* Ti4VIr3 (Pmmm, no. 47): DFT (r2SCAN) E_hull 42 meV atom⁻¹, E_coh per atom 6.39 eV per atom, total density of states (TDOS) at EF 0.52 per eV per atom, bare Sommerfeld coefficient 9.92 mJ/(mol K²), ρ_calc 11.55 g cm⁻³, E_form (SOC) -0.794 eV per atom